Crystal  Symmetry  Case  Functional  Result
TaNbGe  Fmmm  -  PBEsol+DMFT  Sommerfeld parameter γ 4.857 mJ/(mol K²)
Mg2Zn15Al2  R-3m  -  r2SCAN meta-GGA  energy above the convex hull 42 meV/atom; E_coh 1.74 eV atom⁻¹; density of states at the Fermi level 0.26 per eV per atom; unenhanced Sommerfeld coefficient γ 11.6 mJ/(mol K²); density ρ 6.12 g/cm^3
Pd3Al  Pm-3m  -  PBEsol+DMFT  Sommerfeld parameter γ 5.972 mJ/(mol K²)
MoNi6Al  P4/mmm  -  r2SCAN meta-GGA  energy above the convex hull 24 meV/atom; E_coh 4.86 eV atom⁻¹; density of states at the Fermi level 0.81 per eV per atom; unenhanced Sommerfeld coefficient γ 15.20 mJ/(mol K²); density ρ 8.75 g/cm^3
Sc3Ni2Al  P4/mmm  -  PBEsol+DMFT  Sommerfeld parameter γ 10.620 mJ/(mol K²)
HfZr5Ru6  Immm  -  r2SCAN meta-GGA  energy above the convex hull 1 meV/atom; E_coh 6.79 eV atom⁻¹; density of states at the Fermi level 0.22 per eV per atom; unenhanced Sommerfeld coefficient γ 6.2 mJ/(mol K²); density ρ 9.96 g/cm^3; DFT+SOC formation energy -0.745 eV atom⁻¹
FeB-type TiSi  Pnma  +4.5% shear strain between [001] and [010]  PBEsol+DMFT  Sommerfeld parameter γ 1.344 mJ/(mol K²)
Hf2Nb2In  I4/mmm  -  PBEsol+DMFT  Sommerfeld parameter γ 9.650 mJ/(mol K²)
Fe3Al  -  (10-10) film, about 9 Å thick ({10-10} on the underlying hexagonal axes), with Ni for the outermost Fe  PBEsol+DMFT  Sommerfeld parameter γ 100.24 mJ/(mol K²)
La6CuGa  I4/mmm  -  r2SCAN meta-GGA  energy above the convex hull 49 meV/atom; E_coh 3.97 eV atom⁻¹; density of states at the Fermi level 1.03 per eV per atom; unenhanced Sommerfeld coefficient γ 19.44 mJ/(mol K²); density ρ 6.34 g/cm^3
ScCoSi  Pnma  temperature: 300  self-consistent phonons (a learned potential corrected by r2SCAN, on DFT's structure as the potential relaxed it when warm)  vibrational entropy at 300 K from SCPH with an r2SCAN-corrected machine-learning potential 69.9 J/(mol K); lowest temperature of dynamical stability from SCPH with an r2SCAN-corrected MLIP 0.0 K; anharmonicity measure σ^A at 300 K without zero-point motion (SCPH, r2SCAN-corrected potential) 0.16
HfRh3B  Pm-3m  -  r2SCAN meta-GGA  constant-volume heat capacity at 50 K 39.0 J/(mol K); constant-volume heat capacity at 100 K 74.0 J/(mol K); constant-volume heat capacity at 200 K 97.5 J/(mol K); constant-volume heat capacity at 298 K 108.0 J/(mol K); constant-volume heat capacity at 600 K 119.5 J/(mol K); constant-volume heat capacity at 1000 K 122.5 J/(mol K)